Simulation summary

RbTbS2 (R-3m, no. 166); r²SCAN+rVV10; CV at 50 K: 33.6 J/(mol K); CV at 100 K: 65.2 J/(mol K); CV at 200 K: 88.0 J/(mol K); CV at 298 K: 94.0 J/(mol K); CV at 600 K: 98.4 J/(mol K); CV at 1000 K: 99.2 J/(mol K)
ZnSO4·H2O (C2/c); r2SCAN; CV at 50 K: 22.5 J/(mol K); CV at 100 K: 56.7 J/(mol K); CV at 200 K: 99.9 J/(mol K); CV at 298 K: 127.8 J/(mol K); CV at 600 K: 173.7 J/(mol K); CV at 1000 K: 196.2 J/(mol K); vs measured: heat capacity 34.7 cal/(mol K) for ZnSO4(H2O) (298 K)